1. tetragonal Fe₂MnAl in P4/mmm, tetragonal: DFT (r2SCAN) largest atomic moment 3.10 μB, magnetisation 1.86 T, size of the spin polarisation at Fermi level 69 %, lead of parallel spins over the best other order 20 meV per magnetic atom [observed: Fe2MnAl (L2_1, Fm-3m): saturation moment per atom = 0.395 μB]
2. monoclinic Fe₂Ga₂VO₈ in Cm, monoclinic: r2SCAN+U largest atomic moment 3.95 μB, magnetisation 0.00 T, lead of parallel spins over the best other order -101 meV per magnetic atom
3. orthorhombic Y₂MnNi₂Si₅ in Ibam, orthorhombic: DFT (r2SCAN) largest atomic moment 2.03 μB, magnetisation 0.00 T, size of the spin polarisation at Fermi level 0.00 %, lead of parallel spins over the best other order -15 meV per magnetic atom
4. monoclinic Gd₂CoIrB₄ in P2₁/m, monoclinic: r2SCAN+rVV10 largest atomic moment 6.97 μB, magnetisation 0.00 T